DFT-r2SCAN predicts that NdCrS3 [Pnma] has a volume of the conventional unit cell of 384.0 Å³, a number of formula units Z of 4 and a volume per atom of 19.20 Å³.

DFT-r2SCAN gives Ti5Rh [Cmcm] a volume of the conventional unit cell (24 atoms) of 402.2 Å³.